{"compound": "GaN channel with a Ca₀.₅Si₀.₅O₀.₉₁N₀.₃₉ dielectric", "method": "r²SCAN", "remark": "a learned potential made the glass", "ρ (insulator) [g cm⁻³]": 2.730, "optical permittivity of the dielectric": 3.003}
{"compound": "TiRb₂Cl₄Br₂", "space_group": "I4/mmm", "method": "HSE", "cell length a [Å]": 7.317, "cell length c [Å]": 10.42, "D_calc [g cm⁻³]": 3.099, "⟨dNN⟩ [Å]": 2.670, "smallest first-neighbour distance of chlorine [Å]": 2.332, "first-shell Cl bond distance (max.) [Å]": 2.332}
{"compound": "strontium gallium nitride (Sr₆GaN₅)", "space_group": "P6₃/mcm", "system": "(101̄1) slab, outermost layer Sr, subsurface N, Sr and SrN, from the bulk band edges", "method": "HSE", "surface electron affinity [eV]": 1.62}
{"compound": "V-Ir-Co compound VIrCo", "space_group": "P6₃/mmc", "system": "+1.5% biaxial strain in the (0001) plane, other dimensions held", "method": "r²SCAN", "lowest zone-center optical phonon frequency (negative if imaginary) [cm⁻¹]": 107.2}